1. SrAl2HfO6 in P4/mmm: GGA-PBEsol unit cell volume 99.30 Å³, number of atoms in the cell 10